Simulation summary

r2SCAN+rVV10 predicts that C2H10AlN (P2_1/c) has a hole mass 17° off the c-axis of 2.1 mₑ, a hole effective mass along the b axis of 3.1 mₑ and a hole effective mass mh* at 17° from the (100) normal of 8.0 mₑ.

DFT-r2SCAN gives As3Cu2Mg3O12 (C2/c) a hole effective mass along the c axis of 1.2 mₑ.

DFT-r2SCAN predicts that La2O2Se (I4/mmm) has an effective hole mass parallel to the ab plane of 0.60 mₑ and a hole effective mass along the c axis of 2.5 mₑ.

r2SCAN+rVV10 predicts that AcCeSe4Tl2 (P2/m) has a hole effective mass along the b axis of 42 mₑ.

DFT-r2SCAN gives InLaO3 (P6_3/mmc) an effective hole mass parallel to the ab plane of 3.4 mₑ and a hole effective mass along the c axis of 2.7 mₑ.

r2SCAN+rVV10 gives Bi3AuS5 (C2/m) an effective mass of holes in a direction inclined at 17° to [101] of 0.26 mₑ, a hole effective mass along the b axis of 0.35 mₑ and an effective mass of holes in a direction inclined at 8° to [10−1] of 0.49 mₑ.

r2SCAN+rVV10 predicts that Tl4PbI6 (Pbam) has a hole effective mass along the c axis of 0.55 mₑ, a hole effective mass along the b axis of 1.0 mₑ and a mh* (∥ a) of 1.5 mₑ.

r2SCAN+rVV10 predicts that C26H20N2S6 (P-1) has a mh* (∥ a) of 1.3 mₑ and an effective hole mass along a direction 2 degrees from the crystallographic b axis of 14 mₑ.

DFT-r2SCAN gives Sr8La3Ru3O21 (P1) an effective hole mass along a direction 3 degrees from the crystallographic b axis of 34 mₑ.

DFT-r2SCAN predicts that AgAsSr (P6_3/mmc) has an effective hole mass parallel to the ab plane of 0.13 mₑ and a hole effective mass along the c axis of 0.83 mₑ.

r2SCAN+rVV10 predicts that Ag2SrTe2 (C2/c) has an effective mass of holes in a direction inclined at 8° to [101] of 0.24 mₑ, a hole effective mass along the b axis of 1.4 mₑ and an effective mass of holes in a direction inclined at 26° to [10−1] of 1.6 mₑ.

DFT-r2SCAN gives BaO4Se (P2_1/c) a mh* (⊥ ab plane) of 7.2 mₑ, a hole effective mass along the b axis of 7.7 mₑ and a mh* (∥ a) of 12 mₑ.

r2SCAN+U+rVV10 gives ClIV (C2/m) a hole effective mass along the b axis of 6.0 mₑ, a hole effective mass mh* at 2° from the (100) normal of 13 mₑ and a hole mass 2° off the c-axis of 30 mₑ.

r2SCAN+rVV10 gives Cl5LaZn (C2/c) an effective hole mass mh parallel to [10−1] of 4.3 mₑ, an effective mass of holes in a direction inclined at 2° to [101] of 5.7 mₑ and a hole effective mass along the b axis of 11 mₑ.

r2SCAN+rVV10 predicts that C6H12Ga4O18P6 (P-1) has an effective mass of holes in a direction inclined at 20° to [111] of 5.9 mₑ, an effective mass of holes in a direction inclined at 6° to [01−1] of 9.2 mₑ and a hole mass 30° off the a-axis of 20 mₑ.

r2SCAN+rVV10 gives C14H18O2 (P-1) an effective hole mass at 18 degrees from the direction perpendicular to the a–c plane of 3.1 mₑ and a hole mass 10° off the a-axis of 3.9 mₑ.

r2SCAN+U predicts that Ba2Cu2F12Fe (P-1) has an effective mass of holes in a direction inclined at 17° to [11−1] of 3.2 mₑ and an effective mass of holes in a direction inclined at 4° to [1−11] of 5.2 mₑ.

r2SCAN+rVV10 gives ClI2RbSr (P4/mmm) an effective hole mass parallel to the ab plane of 0.93 mₑ and a hole effective mass along the c axis of 44 mₑ.

DFT-r2SCAN gives CaZrSi6O15·2H2O (C2/m) an effective mass of holes in a direction inclined at 12° to [10−1] of 5.4 mₑ and an effective mass of holes in a direction inclined at 21° to [101] of 5.9 mₑ.

r2SCAN+rVV10 gives Br5ClIn6 (Immm) a mh* (∥ a) of 0.27 mₑ, a hole effective mass along the b axis of 0.27 mₑ and a hole effective mass along the c axis of 0.29 mₑ.

DFT-r2SCAN predicts that CrLi9N5 (P-1) has an effective hole mass along a direction 6 degrees from the crystallographic b axis of 2.7 mₑ and a hole mass 6° off the c-axis of 19 mₑ.

r2SCAN+rVV10 gives K2CaMgBr6 (P21/c) a hole effective mass mh* at 27° from the (100) normal of 6.6 mₑ, an effective mass of holes in a direction inclined at 8° to [10−1] of 8.5 mₑ and a hole effective mass along the b axis of 11 mₑ.

r2SCAN+U predicts that FeLuO6Te (P-31c) has an effective hole mass parallel to the ab plane of 7.5 mₑ and a hole effective mass along the c axis of 28 mₑ.

r2SCAN+rVV10 predicts that GdH2I4La (P-6m2) has an effective hole mass parallel to the ab plane of 1.6 mₑ.

r2SCAN+U predicts that Fe2OF3 (Cmcm) has a hole effective mass along the c axis of 3.1 mₑ.

r2SCAN+rVV10 gives AgCsTe3U (Cmcm) a hole effective mass along the c axis of 1.8 mₑ, a mh* (∥ a) of 8.4 mₑ and a hole effective mass along the b axis of 36 mₑ.

DFT-r2SCAN gives BiInTa2O8 (P-1) an effective mass of holes in a direction inclined at 15° to [1−11] of 4.1 mₑ, an effective mass of holes in a direction inclined at 19° to [10−1] of 5.1 mₑ and an effective mass of holes in a direction inclined at 25° to [111] of 20 mₑ.

r2SCAN+U gives K2MnSn3O8 (R3m) an effective hole mass parallel to the ab plane of 1.9 mₑ.

DFT-r2SCAN gives LiCu3O2 (Ibam) a hole effective mass along the c axis of 0.53 mₑ, a mh* (∥ a) of 1.7 mₑ and a hole effective mass along the b axis of 5.7 mₑ.

DFT-r2SCAN predicts that Sr2BiInO6 (P21/c) has a hole mass 9° off the a-axis of 2.5 mₑ, a hole effective mass along the b axis of 2.7 mₑ and a hole effective mass mh* at 9° from the (001) normal of 3.2 mₑ.

DFT-r2SCAN gives LaO3Rb3 (Imma) a mh* (∥ a) of 1.7 mₑ and a hole effective mass along the b axis of 2.9 mₑ.

r2SCAN+rVV10 gives BaFNaSe (P4/nmm) an effective hole mass parallel to the ab plane of 1.1 mₑ and a hole effective mass along the c axis of 42 mₑ.